First-principles data

| Crystal | Space group | System | Theory | Remark | Result |
|---|---|---|---|---|---|
| Sn2VTiS8 | P-3m1 | (0001) in-plane biaxial strain of -2.4% | r2SCAN+D3(BJ) | - | density of states within about 0.4 eV of the Fermi level 0.227 states/eV per atom; spin polarisation near the Fermi level 71.63 %; largest spin moment on one atom 1.259 μB |
| Ga2V3N | P4_132 | chlorine substitutional on nitrogen, 1/4 substitution | mBEEF | - | density of states within about 0.4 eV of the Fermi level 0.668 states/eV per atom |
| Ga3Fe2Ti3 | P-62m | - | HSE06 | - | density of states within about 0.4 eV of the Fermi level 0.524 states/eV per atom; highest zone-centre vibration of the computed cell 284.9 cm⁻¹ |
| Sn3ZrS6Te2 | P3m1 | - | r2SCAN+D3(BJ)+SOC | - | density of states within about 0.4 eV of the Fermi level 0.184 states/eV per atom |
| Y5Pt2Ag | I4/mcm | neutral Y-on-Ag antisite, 32-atom cell | r2SCAN | - | density of states within about 0.4 eV of the Fermi level 0.971 states/eV per atom |
| BiInO4 | C2/c | - | mBEEF | - | density of states within about 0.4 eV of the Fermi level 0.397 states/eV per atom |
| PbInPt10 | Pmmm | - | PBEsol | - | density of states within about 0.4 eV of the Fermi level 0.851 states/eV per atom; shear modulus (Hill average) 51.51 GPa; Young's modulus (Hill average) 144.0 GPa; Poisson's ratio (Hill average) 0.398; longitudinal speed of sound in a polycrystal 3.915 km/s; transverse speed of sound in a polycrystal 1.615 km/s |
| Sn2InCu2Ag3 | Pm | cadmium substitutional on silver (next to 2 Ag, 4 Cu, 2 In and 3 Sn), 1/12 substitution | optB88-vdW | - | density of states within about 0.4 eV of the Fermi level 0.326 states/eV per atom |
| Co4CO | Fdd2 | - | PBEsol | - | density of states within about 0.4 eV of the Fermi level 1.219 states/eV per atom; spin polarisation near the Fermi level -38.99 %; largest spin moment on one atom 1.166 μB |
| ordered AgSn0.5Ge0.5Te2 | Fmm2 | neutral hydrogen interstitial, supercell size: 32 atoms | LDA | - | density of states within about 0.4 eV of the Fermi level 0.251 states/eV per atom |
| Pd9AgBi2 | P4/mmm | neutral Pd-on-Bi antisite, 24-atom cell | r2SCAN | - | density of states within about 0.4 eV of the Fermi level 0.819 states/eV per atom |
| TiCa3N3 | Cmcm | - | SCAN+rVV10 | - | density of states within about 0.4 eV of the Fermi level 0.201 states/eV per atom |
| Ca2SrBa9 | P4/mmm | neutral strontium-on-barium antisite (site 2 of 4), supercell size: 24 atoms | r2SCAN | - | density of states within about 0.4 eV of the Fermi level 1.406 states/eV per atom |
| SnInCu2Pd4 | Cmmm | - | r2SCAN | - | density of states within about 0.4 eV of the Fermi level 0.312 states/eV per atom; highest zone-centre vibration of the computed cell 211.1 cm⁻¹; energy of mixing from Pd2CuIn and Pd2CuSn in the I4/mmm structure -4.348 meV/atom |
| SnCuAu | Imm2 | - | LDA | doubtful: it relaxed to a cell whose proportions differ from the given one's by over 8% | density of states within about 0.4 eV of the Fermi level 0.274 states/eV per atom |
| CoRuSc2 | P4/mmm | - | PBEsol | - | density of states within about 0.4 eV of the Fermi level 0.746 states/eV per atom |